DFT results

1. ScPtZn (space group Cmcm): r2SCAN+D3(BJ)+SOC unit cell volume 201.1 Å³, number of atoms in the cell 12, volume per atom 16.75 Å³
2. LiBaP (space group P63/mmc): r2SCAN+rVV10 unit cell volume 152.2 Å³, number of formula units Z 2
3. BaCaAl4O8 (space group Imm2): DFT-HSE06 unit cell volume 369.0 Å³, number of atoms in the cell 28, volume per atom 13.18 Å³
4. MoCo2NiSi8 (space group R3m): SevenNet-l3i5 (machine-learned potential) cell volume (hexagonal axes, Z = 3) 487.3 Å³, volume per atom 13.54 Å³